Computed values

* Co2AuTe4 [I4_1/amd], Se at the Te position (SeTe), site fraction 1/16: HSE06 substitution energy -0.03 eV
* CdCON2H4Cl2 [P-1], free carriers (electrons): HSE06 + spin-orbit coupling thermopower at 600 K for a doping level of 1e+18 cm⁻³ -517 uV/K, thermopower at 600 K for a doping level of 1e+19 cm⁻³ -321 uV/K, thermopower at 600 K for a doping level of 1e+20 cm⁻³ -143 uV/K, thermopower at 600 K for a doping level of 1e+21 cm⁻³ -28 uV/K